Simulation summary

Pm-3n V3Sb(100) on Fm-3m ScN(100)
functional: r2SCAN+rVV10 with HSE06 band edges
remark: this method failed a lab check: a barrier's change between two metals on one substrate
E_c − E_F at the interface: 0.06 eV
E_F − E_v at the interface: 0.87 eV

copper(111)/YGa2(0001) interface
functional: r2SCAN+rVV10
separation work: 3.03 J m⁻²
shortest film–substrate distance: 2.67 Å
work function of Cu minus that of YGa2: 1.38 eV

RbCuAu4 (space group P-6m2), (21-32) surface
functional: r2SCAN
surface formation energy: 0.74 J m⁻²

Sc0.25La0.75Pd3 (space group Pm-3m), random alloy
functional: r2SCAN
mixing enthalpy: 7.9 meV per atom
regular solution parameter Ω: 0.169 eV per shared site
calculated density: 10.13 g/cc
relative excess volume V^E/V_Vegard: 0.1 %

LiBa4W2N7 (space group P2/c)
functional: r2SCAN
E_hull: 0.0 meV per atom
cohesive energy (E_coh): 5.33 eV/atom
calculated density: 6.53 g/cc
formation enthalpy with spin-orbit coupling: -1.091 eV/atom

TlSO3Cl (space group R-3m, no. 166)
functional: r2SCAN shifted to the HSE06 gap
direct optical absorption onset E_onset at 1 μm⁻¹: 5.09 eV
calculated blueshift of the absorption onset from the bandgap: 0.09 eV
direct optical absorption onset E_onset at 10 μm⁻¹: 5.75 eV
direct optical absorption coefficient α at λ = 589 nm: 0.00 per μm
photovoltaic efficiency limit of a 0.5 μm film from direct optical transitions: 0.0 %

TiS (titanium(II) sulfide) (space group P-6m2, no. 187), Mo-for-Ti substitution (Mo_Ti), 1-in-18 replacement
functional: HSE06
remark: doubtful: it includes the strain energy of another functional's geometry
substitution energy E_sub: 2.59 eV

Ag2PbPdBr8 (space group P2/m, no. 10)
functional: r2SCAN+rVV10
density of electronic states at ε_F: 0.32 per eV per atom